Calculated properties

r²SCAN+rVV10 predicts that GdScO3(001) covered by hexagonal NbN(10-11) has a shortest distance across of 2.11 Å and an interface dipole of 1.19 eV.
r2SCAN meta-GGA gives zinc indate (Pnma) (temp. 300 K) a median free path (heat carriers) of 28 nm, a median speed (heat carriers) of 2.5 km/s and a median lifetime (heat carriers) of 11 ps.
r2SCAN meta-GGA gives ordered Cd0.4Zn0.6S0.6Se0.4 (R3m) (remark: without LO-TO splitting) a top optical phonon of 324 cm-1.
r2SCAN meta-GGA predicts that TlBe2PuF8 (R-3) has a nearest neighbours (Be–F) of 1.48 Å, a nearest neighbours (Pu–F) of 2.31 Å and a nearest neighbours (Tl–F) of 2.94 Å.
TASK gives HfCo5 (Cmmm) a density of states within about 0.2 eV of the Fermi level of 0.662 states/eV per atom, a spin polarisation near the Fermi level of -66.89 % and a largest spin moment on one atom of 1.755 μB.
r²SCAN+U predicts that MgMnGe2O6 (C2/c) (temp. 600 K) has a lattice thermal conductivity within one 100 nm grain (a) of 2.9 W/(m K), a lattice thermal conductivity within one 100 nm grain (b) of 2.5 W/(m K) and a lattice thermal conductivity within one 100 nm grain (c) of 3.9 W/(m K).
r2SCAN meta-GGA predicts that ordered TiS0.5Se0.5Te (R3m) (at the lattice parameters of Mo2SSeTe2) has a calculated band gap of 0.00 eV.
r2SCAN meta-GGA gives LaTcO5 (P4/nmm) a bulk modulus of 18 GPa.
r2SCAN meta-GGA gives Ag4ZnAl2 (R-3m) a reflectance (450 nm) of 56 %, a reflectance (550 nm) of 57 %, a reflectance (633 nm) of 72 % and a reflectance (650 nm) of 77 %.
r²SCAN+rVV10 gives NaSn2As2 (R-3m) a mean Bader basin volume (Na) of 10.0 Å³, a mean Bader basin volume (Sn) of 24.7 Å³ and a mean Bader basin volume (As) of 33.9 Å³.
r2SCAN meta-GGA predicts that Sc3ZrCu2 (P4mm) has an absorption of a small sphere in water (400 to 700 nm) of 22 μm²/μm³ and an absorption of a small sphere in water (700 to 1350 nm) of 6.0 μm²/μm³.
r²SCAN+rVV10 predicts that SrSn4Se5 (Immm) has an energy above hull of 53 meV/atom, a cohesive energy of 3.74 eV/atom, a density of 5.73 g/cm³ and a formation energy with spin-orbit coupling of -0.798 eV/atom.
HSE03 predicts that Lu4Co2NiZn (R-3m) (at the lattice parameters of Sc4Co2NiZn) has a density of states within about 0.2 eV of the Fermi level of 0.560 states/eV per atom.
r2SCAN meta-GGA gives RaAl2Si2O8 (P-3) a calculated least direct gap with spin-orbit coupling of 5.35 eV.
r2SCAN meta-GGA predicts that Sr3Mg2Pd4 (C2/m) has an electrons per atom (filled shells, Pd 4d) of 9.7 and a band centre from the Fermi level (filled shells, Pd 4d) of -2.81 eV.
r2SCAN meta-GGA gives Y6AgSe5 (C2/m) a mean Bader charge (Ag) of -2.16 e, a mean Bader charge (Y) of 1.71 e and a mean Bader charge (Se) of -1.62 e.
r2SCAN meta-GGA predicts that Re3Si/amorphous Al2O3 (remark: a learned potential made the glass; this method failed a lab check: effective work function on HfO₂) has an effective work function of 4.230 eV.
r2SCAN meta-GGA gives the (110) surface of PrRu4Sb12 (Im-3) (ending in 2 Sb over Ru2Sb2) a work function of 4.77 eV.
r²SCAN+U predicts that GaCrO3 (C2/c) (temp. 300 K) has a frequency below which heat is carried in 100 nm grains (50%) of 110 cm-1 and a frequency below which heat is carried in 100 nm grains (90%) of 274 cm-1.
r2SCAN meta-GGA gives η-carbide-type Ti4Cu2O (remark: metallic, and in good metals electrons carry most of the heat) a bulk over shear modulus of 1.91, a longitudinal sound speed of 6.85 km/s, a transverse sound speed of 3.80 km/s, a mean sound speed of 4.23 km/s, a Debye temperature of 533 K and a minimum lattice thermal conductivity of 1.4 W/(m K).
HSE06 hybrid DFT predicts that Tb2CuInC (P4/mmm) has a density of states within about 0.4 eV of the Fermi level of 0.498 states/eV per atom, a spin polarisation near the Fermi level of 1.38 % and a largest spin moment on one atom of 6.047 μB.
r2SCAN meta-GGA predicts that AgCu4(AsO4)3 (C2/c) (temp. 300 K) has a median speed (heat carriers along the worst direction) of 1.4 km/s and a median lifetime (heat carriers along the worst direction) of 9.3 ps.
r²SCAN+rVV10 gives TiS3(001) covered by Au(111), lattice match 2 a shortest distance across of 2.81 Å and an interface dipole of 0.223 eV.
GGA-PBEsol predicts that rhombohedral indium(III) oxide (remark: doubtful) has a static permittivity of 13.2.